First-principles data

## rhombohedral KLaS₂ in No. 166, fluorine incorporated on the sulfur sublattice (F_{S})
r2SCAN+rVV10 with HSE06 band edges results
transition level above valence band (+1/0): 3.42 eV
transition level below conduction band (+1/0): 0.07 eV

## MoBr2Cl2 in C2/m
r2SCAN+U+rVV10 shifted to the HSE06 gap results
calculated onset above band gap: 0.19 eV
onset of direct absorption at 10 per μm: 2.08 eV
efficiency of an ideal solar cell 0.5 μm thick by direct absorption: 24.5 %